Simulation summary

V3Fe2Co3 [Pm] | SevenNet-l3i5 (machine-learned potential) | formation energy: -0.10 eV/atom
C11H16Cl2CuN4 [P-1] | HSE06 hybrid DFT | calculated band gap: 3.20 eV
Ag3MnF7 [Cm] | HSE06 hybrid DFT | sizes of the largest moments within atomic spheres (Mn): 3.29 μB | sizes of the largest moments within atomic spheres (Ag): 0.30 μB | sizes of the largest moments within atomic spheres (F): 0.20 μB
silver(111)/terbium nitride (100) interface | r²SCAN+rVV10 (remark: this method failed a lab check: work of separation) | work of separation: 1.22 J/m²
Mg3Cu2Ga [Fd-3m] | r2SCAN meta-GGA | nearest neighbours (Cu–Ga): 2.51 Å | nearest neighbours (Mg–Cu): 2.79 Å
zinc diphosphide (ZnP2) [Pna21] | HSEsol+SOC | lowest optical phonon at the zone centre (negative if imaginary): 87.69 cm⁻¹
MoO2 [P31m] | HSE06 hybrid DFT | calculated band gap: 2.21 eV
YFe3Si2 [P63/mmc] | r2SCAN meta-GGA | bulk modulus: 124 GPa
hafnium trisulfide (HfS3) [P21/m], temperature: 300 | Boltzmann equation in PET-MAD, on a structure that the potential relaxed and DFT didn't | share of the lattice thermal conductivity that is tunnelling between modes at 300 K by the Boltzmann equation in a learned potential: 1.00 % | share of the heat-carrying phonons' scattering that is by four-phonon collisions at 300 K by the Boltzmann equation in a learned potential: 9.0 % | free path beyond which half of the heat is carried at 300 K by the Boltzmann equation in a learned potential: 86.9 nm | lattice thermal conductivity along a at 300 K by the Boltzmann equation in a learned potential: 9.20 W/(m K) | lattice thermal conductivity along b at 300 K by the Boltzmann equation in a learned potential: 21.50 W/(m K) | lattice thermal conductivity along c at 300 K by the Boltzmann equation in a learned potential: 0.86 W/(m K)
BaMgSnAs2 [Cmc21] | r²SCAN + spin-orbit coupling | valence spin splitting: 2 meV | conduction spin splitting: 6 meV | conduction spin splitting coefficient α: 0.09 eV Å
CaMg2MoN4 [Pmn21] | r2SCAN meta-GGA (remark: signs depend on the cell's orientation) | piezoelectric strain coefficient (d15): 1.2 pC/N | piezoelectric strain coefficient (d24): 8.2 pC/N | piezoelectric strain coefficient (d31): 9.2 pC/N | piezoelectric strain coefficient (d32): 2.5 pC/N | piezoelectric strain coefficient (d33): -15.7 pC/N
TmCoSi2 [Cmcm] | r2SCAN meta-GGA | field gradient Vzz (Co): -0.67 ×10²¹ V/m² | field gradient's asymmetry (Co): 0.75 | quadrupole coupling size (Co): 6.78 MHz | highest NQR line (Co): 1.36 MHz